Calculated properties

Nb₄O₅ (P4₂/nmc, no. 137), Fe(Nb) defect, 1 in 16 by HSEsol (remark: doubtful: the cells may be in different spin or electronic states, so their differences needn't come from the stated change) → electronic DOS in a window of about ±0.4 eV centered on the Fermi energy 0.072 states/eV per atom